{"formula": "triclinic zinc molybdenum oxide", "case": "point defect Co(i)", "xc": "r2SCAN, against HSE06's band edges", "defect's donor level, below the conduction-band bottom [eV]": 1.37, "defect's acceptor level, above the valence-band top [eV]": 4.75, "defect's deepest level, from the nearer band edge [eV]": 1.58}
{"formula": "Ag2MgGeO4", "sg": "I-4, No. 82", "case": "point defect Cu(i)", "xc": "a hydrogen-like model (on r2SCAN's band mass)", "remark": "a hydrogen-like estimate", "defect's donor level, below the conduction-band bottom [eV]": 0.05}
{"formula": "α-Y2Si2O7", "sg": "P-1", "case": "Mn on Y's site", "xc": "r2SCAN, against HSE06's band edges", "defect's donor level, below the conduction-band bottom [eV]": 5.48, "defect's acceptor level, above the valence-band top [eV]": 2.47, "defect's deepest level, from the nearer band edge [eV]": 2.47}
{"formula": "Zr8O8TeSe3S4", "sg": "P4mm, No. 99", "case": "point defect H(i)", "xc": "r2SCAN+rVV10, against HSE06's band edges", "defect's donor level, below the conduction-band bottom [eV]": 0.13, "defect's acceptor level, above the valence-band top [eV]": 1.18, "defect's deepest level, from the nearer band edge [eV]": 0.13, "formation energy of interstitial H⁺ at the valence-band top [eV]": 0.38}
{"formula": "Zr3TiO8", "sg": "I-42m, No. 121", "case": "point defect Bi(Ti)", "xc": "r2SCAN, against HSE06's band edges", "defect's donor level, below the conduction-band bottom [eV]": 2.73, "defect's acceptor level, above the valence-band top [eV]": 2.40, "defect's deepest level, from the nearer band edge [eV]": 2.40, "peak of the defect's emission [eV]": 1.64, "defect's classical barrier to capture [eV]": 0.65}
{"formula": "Ca4GeN4", "sg": "P21/c, No. 14", "case": "point defect P(i)", "xc": "r2SCAN, against HSE06's band edges", "defect's donor level, below the conduction-band bottom [eV]": 1.14, "defect's acceptor level, above the valence-band top [eV]": 1.46, "defect's deepest level, from the nearer band edge [eV]": 1.14}
{"formula": "In7Te10", "sg": "R32", "case": "interstitial Na", "xc": "r2SCAN+rVV10, against HSE06's band edges", "defect's donor level, below the conduction-band bottom [eV]": 0.31, "defect's acceptor level, above the valence-band top [eV]": 1.41, "defect's deepest level, from the nearer band edge [eV]": 0.31}
{"formula": "ZrO2 (zirconium(IV) oxide)", "sg": "Pca21, No. 29", "case": "point defect Ag(Zr)", "xc": "r2SCAN, against HSE06's band edges", "defect's donor level, below the conduction-band bottom [eV]": 4.71, "defect's acceptor level, above the valence-band top [eV]": 1.30}